At the HSE06 level, Ba3Pt in R-3 shows a density of 4.78 g/cm³.